First-principles data

Lu6RuO12 (R-3) (calculated at 300 K) was studied in r2SCAN meta-GGA (remark: metallic, and in good metals electrons carry most of the heat; the lattice part leaves out scattering by electrons, so may be too high), where its lattice thermal conductivity within one 100 nm grain (a) equals 2.0 W/(m K), its lattice thermal conductivity within one 100 nm grain (b) equals 2.0 W/(m K) and its lattice thermal conductivity within one 100 nm grain (c) equals 2.4 W/(m K).

CaIrGe (Pnma) was studied in r2SCAN meta-GGA, where its mean interband ε2 from 800 to 2500 nm equals 24.

Cs3Rb3CdBr8 (R-3m) was studied in r2SCAN+rVV10 shifted to the HSE06 gap, where its onset of direct absorption at 1 per μm equals 4.68 eV, its calculated onset above band gap equals 0.12 eV, its onset of direct absorption at 10 per μm equals 5.29 eV, its direct absorption at 589 nm equals 0.00 per μm and its efficiency of an ideal solar cell 0.5 μm thick by direct absorption equals 0.0 %.

Within r2SCAN meta-GGA, Mg3RhAl3Ge2 (P-62m) is found to have a states at the Fermi level per eV per atom of its element (Rh 4d) of 0.23, a states at the Fermi level per eV per atom of its element (Al 3p) of 0.41, a states at the Fermi level per eV per atom of its element (Ge 4s) of 0.032 and a states at the Fermi level per eV per atom of its element (Ge 4p) of 0.71.

Ti2Ni3Cu3 (Pmm2) was studied in r2SCAN meta-GGA, where its volume equals 12.0 Å³/atom.

VMnFeSn (F-43m) was studied in WC, where its density of states within about 0.2 eV of the Fermi level equals 0.247 states/eV per atom and its mean Fermi velocity equals 2.259 10⁵ m/s.

Within r2SCAN+rVV10, Sr2MnSnSe5 (Cmc21) is found to have an energy above hull of 43 meV/atom, a cohesive energy of 4.08 eV/atom, a density of 5.17 g/cm³ and a formation energy with spin-orbit coupling of -1.371 eV/atom.

Within r2SCAN meta-GGA, La3Ir2Zn4 (C2/m) is found to have a calculated band gap of 0.00 eV.